crystal; symmetry; system; theory; remark; result
Ni0.5Zn0.5Pt; P4/mmm; random alloy; DFT (r2SCAN); -; "average magnitude of the local Ni spin moment (atomic spheres) 0.99 μ_B; average magnitude of the local Pt spin moment (atomic spheres) 0.16 μ_B"
(FexRh1−x)2MnAl (x = 0.25); #225; random alloy; DFT (r2SCAN); -; "average magnitude of the local Fe spin moment (atomic spheres) 2.37 μ_B; average magnitude of the local Rh spin moment (atomic spheres) 0.14 μ_B; average magnitude of the local Mn spin moment (atomic spheres) 3.71 μ_B"
PbxCr1−xTe (x = 0.733); #225; random alloy; r2SCAN+rVV10; -; "average magnitude of the local Cr spin moment (atomic spheres) 3.82 μ_B; average magnitude of the local Te spin moment (atomic spheres) 0.06 μ_B"
Co1−xAlx (x = 0.746); #225; random alloy; DFT (r2SCAN); The cell didn't keep the structure that is given, since its atoms moved up to 2.0 Å from their sites and it was strained by 9%, so its values are those of a distorted form; average magnitude of the local Co spin moment (atomic spheres) 0.33 μ_B